Computed values

r2SCAN+U shifted to the HSE06 gap run on SrNi2O4 (strontium nickel oxide) in P2_1/m, no. 11 finished: refractive index at long wavelengths = 2.30, electronic permittivity = 5.31, refractive index at 589 nm = 2.55, birefringence at long wavelengths = 0.285, birefringence at 589 nm = 0.402, onset of direct absorption at 1 per μm = 2.36 eV
HSE06 run on α-Al2O3 in R-3c, Si on Al's site next to Zn on Al's site (remark: some electrons of Si_Al–Zn_Al(-4) may be the host's own; Si_Al–Zn_Al(-4) may not be converged) finished: net spin moment (charge -4) = 0 μB
r2SCAN+rVV10 shifted to the HSE06 gap run on Rb2CeAg2Se4 (rubidium cerium silver selenide) in C2/m, no. 12 finished: refractive index at 589 nm (nearly perpendicular to the ab plane) = 2.56, refractive index at 589 nm (along b) = 2.64, refractive index at 589 nm (at 9° from a) = 3.15
r2SCAN+U run on TlSnVF6 (thallium tin vanadium fluoride) in P1, no. 1 finished: mean Bader charge (Tl) = 0.91 e, mean Bader charge (Sn) = 1.62 e, mean Bader charge (V) = 2.09 e, mean Bader charge (F) = -0.77 e
r²SCAN run on intermetallic Mg5Pd4Ag in P4/mmm, no. 123 (remark: metallic, and in good metals electrons carry most of the heat) finished: bulk over shear modulus = 3.42, longitudinal sound speed = 4.40 km/s, transverse sound speed = 2.02 km/s, mean sound speed = 2.28 km/s, Debye temperature = 268 K, minimum lattice thermal conductivity = 0.73 W/(m K)
r2SCAN with HSE06 band edges run on brannerite-type CdV2O6 in C2/m, Mo on V's site (remark: further charges may be stable) finished: zero phonon line (hole capture at charge 0) = 2.91 eV, relaxation energy (hole capture at charge 0) = 0.42 eV, mean phonon energy (hole capture at charge 0) = 76 meV, emission peak if radiative (hole capture at charge 0) = 2.50 eV
r²SCAN run on intermetallic NiRhAl2 in P4/mmm, no. 123 finished: field gradient Vzz (Ni) = -0.40 ×10²¹ V/m², field gradient's asymmetry (Ni) = 0.00, quadrupole coupling size (Ni) = 1.57 MHz, highest NQR line (Ni) = 0.785 MHz, field gradient Vzz (Rh) = 2.65 ×10²¹ V/m², field gradient's asymmetry (Rh) = 0.00
r2SCAN+rVV10 run on Rb2Pa2PuSe6 (rubidium protactinium plutonium selenide) in C2/m, no. 12 finished: net moment = 0.73 μB/atom
r²SCAN run on Sc2CoZn in Cmcm finished: mean interband ε2 from 800 to 2500 nm = 23
r2SCAN with HSE06 band edges run on inverse spinel MgGa2O4 in Imma, Fe on Mg's site finished: zero phonon line (hole capture at charge 0) = 3.50 eV, relaxation energy (hole capture at charge 0) = 0.81 eV, mean phonon energy (hole capture at charge 0) = 73 meV, lower bound on the Huang Rhys factor (hole capture at charge 0) = 11.1, classical barrier to nonradiative capture (hole capture at charge 0) = 2.21 eV, emission peak if radiative (hole capture at charge 0) = 2.68 eV
r²SCAN run on Hf2ZrIrAu2Ga3 in Amm2 finished: electrons per atom (filled shells, Hf 5d) = 2.9, band centre from the Fermi level (filled shells, Hf 5d) = -2.57 eV, electrons per atom (filled shells, Zr 4d) = 3.0, band centre from the Fermi level (filled shells, Zr 4d) = -2.30 eV, electrons per atom (filled shells, Ir 5d) = 8.0, band centre from the Fermi level (filled shells, Ir 5d) = -3.21 eV
PBEsol run on BaSrZr2O6 (barium strontium zirconium oxide) in P-6m2, no. 187 (remark: doubtful: the cell and its end members may not have kept one structure) finished: energy of mixing from BaZrO3 and SrZrO3 in the P63/mmc structure = 3.594 meV/atom